Calculated properties

ReWS2Se2 (P3m1, #156)
functional: DFT (LDA)
conventional cell volume (Z = 1): 107.1 Å³

Tl2Sn2Se3 (C2/m, #12)
functional: r²SCAN+rVV10
cell volume V (14 atoms): 406.0 Å³

Rb2TiSb2S6 (P-1, #2)
functional: r²SCAN+rVV10
unit cell volume: 297.9 Å³
number of atoms in the cell: 11

CeVO4Cl (C2/m, #12)
functional: DFT (r2SCAN)
unit cell volume (28 atoms): 465.1 Å³

Mg3Hf3Ir3InGa2 (Imm2)
functional: PET-OMAD-S (machine-learned potential)
unit cell volume: 398.3 Å³
number of atoms in the cell: 24

RuCoCuGa (P4mm, #99)
functional: PET-OMat-S (machine-learned potential)
unit cell volume: 50.41 Å³
number of atoms in the cell: 4

ScIn2Al3N6 (P31m, #157)
functional: DFT-PBEsol
volume of the conventional unit cell: 152.1 Å³
number of atoms in the cell: 12
volume per atom: 12.68 Å³

Sc6Li2CdGa3 (Immm)
functional: PET-OMAD-S (machine-learned potential)
unit cell volume (24 atoms): 453.7 Å³
volume per atom: 18.90 Å³